First-principles data

## Ag5MgSc6 [Immm]
DFT (r2SCAN) results
elastic constant (C44): 45.1 GPa
elastic constant (C55): 19.2 GPa
elastic constant (C66): 49.7 GPa

## C8H8NO9Pr [P-1]
r2SCAN+rVV10 results
elastic constant (C24): 0.7 GPa
elastic constant (C25): 6.7 GPa
elastic constant (C26): 6.3 GPa
elastic constant (C34): -9.9 GPa
elastic constant (C35): 10.5 GPa
elastic constant (C36): -5.7 GPa

## tantala (Ta2O5) [Pbam]
DFT (r2SCAN) results
elastic constant (C11): 48.0 GPa
elastic constant (C12): 45.0 GPa
elastic constant (C13): -38.8 GPa
elastic constant (C22): 61.0 GPa
elastic constant (C23): -31.5 GPa
elastic constant (C33): 157 GPa

## Mo3ThK2O12 [C2/c]
DFT (r2SCAN) results
elastic constant (C44): 27.1 GPa
elastic constant (C55): 18.4 GPa
elastic constant (C66): 23.4 GPa
elastic constant (C15): -9.9 GPa
elastic constant (C25): -1.8 GPa
elastic constant (C35): -0.1 GPa